Calculations on Bi2Ba3Te2S4 (No. 166) with r2SCAN with spin–orbit coupling (remark: The undoped crystal's own electrons and holes change the coefficient by 10 μV/K or more up to 10¹⁸ per cm³ at 300 K, up to 10¹⁹ at 600 K and up to 10²⁰ at 900 K, and the second set's often at heavier doping and lower temperature too. Those values, of which some even have their sign reversed, hang on the gap, and on giving electrons and holes the same relaxation time. r2SCAN usually makes a gap too narrow. HSE06 gives these bands a gap of 0.33 eV) yield a undoped Seebeck coefficient with scattering by density of states (300 K) of -319 μV/K, a undoped Seebeck coefficient with scattering by density of states (600 K) of -214 μV/K and a undoped Seebeck coefficient with scattering by density of states (900 K) of -161 μV/K.
With DFT (LDA), we obtain for tetragonal NbYO4 (No. 88) ((001) biaxial strain, ε = +2%) (remark: doubtful) a hole mass (harmonic mean over directions) of 1.645 m_e.
Calculations on BaSr2MnO5 (I4/mcm) with r2SCAN+U yield an energy above hull of 75 meV/atom and a density of 5.36 g/cm³.
Calculations on a substitutional beryllium impurity at the aluminum site in theta-Al2O3 (No. 12) (4i, frac. coords. 0.09 0 0.3, growth conditions minimizing the defect's E_form) with r2SCAN with HSE06 band edges (remark: further charges may be stable) yield a formation energy with Fermi level at valence band top (charge +1) of 2.52 eV, a formation energy with Fermi level at valence band top (charge 0) of 1.71 eV and a formation energy with Fermi level at valence band top (charge -1) of 3.66 eV.